With HSE, we obtain for BaCu3Sn4O12 (Im-3) (temperature: 300) a 4ph share of the total scattering rate of heat-carrying phonons at 300 K (HSE06 phonon BTE) of 2.7 %.